DFT results

| formula | space group | system | theory | work function [eV] |
|---|---|---|---|---|
| hexagonal Al3RhTb2 | P6_3/mmc | (11-22)-oriented surface | r2SCAN | 3.58 |
| orthorhombic Ga2Mg4Sr | Cmmm | (001)-oriented surface, top layer a half layer of SrMg2, then Mg2Ga2 | r2SCAN | 2.92 |
| La5AgZn4 | P4/mmm | (001) surface, ending in half a plane of Ag over La | r2SCAN | 3.64 |
| rhombohedral RhZnF6 | R-3 | (0001)-oriented surface, top layer Zn, then 3 F | r2SCAN | 8.33 |